Calculated properties

[OFR2] Bi₂SnAu₃ (space group I4/mmm, No. 139): cell volume = 290.0 Å³, number of atoms in the cell = 12
[r2SCAN+U+rVV10] InMnSrCl₅ (space group C2/c, No. 15): cell volume (Z = 4) = 994.6 Å³, volume per atom = 31.08 Å³